Simulation summary

Q: What does SevenNet-l3i5 (machine-learned potential) give for Sc6SnGeS4 (C2/m)?
A: The unit cell volume is 465.4 Å³ and the number of formula units Z is 2.

Task: estimate the r2SCAN+rVV10 result for vacancy-ordered double perovskite rubidium hexachloropalladate(IV) (#225).
Answer: unit cell volume 941.8 Å³ and number of atoms in the cell 36

Q: What does HSE06 give for orthorhombic BaLu2MgO5 (#71)?
A: The unit cell volume (18 atoms) is 238.5 Å³.

Task: estimate the LDA result for hexagonal KZnCO3F (#187).
Answer: unit cell volume (Z = 1) 82.78 Å³ and volume per atom 11.83 Å³